DFT results

* CaNb₂O₆ (C2/m): MGGAC electron effective mass 1.26 m_e